With r2SCAN, we obtain for Y2Zn3In [Fmmm] an Y 4d orbital occupancy per atom of 2.4, a band center ε_4d − E_F of occupied Y states of -1.93 eV, a Zn 3d orbital occupancy per atom of 9.9, a band center ε_3d − E_F of occupied Zn states of -7.31 eV, an In 5s orbital occupancy per atom of 1.3 and a band center ε_5s − E_F of occupied In states of -6.05 eV.

Calculations on CaRu2P2 [I4/mmm] with HSE06+SOC yield an intrinsic conductivity per unit relaxation time (σ/τ) at T = 300 K of 430 ×10¹⁸ per Ω m s, an intrinsic conductivity per unit relaxation time (σ/τ) at T = 600 K of 430 ×10¹⁸ per Ω m s and an intrinsic conductivity per unit relaxation time (σ/τ) at T = 900 K of 430 ×10¹⁸ per Ω m s.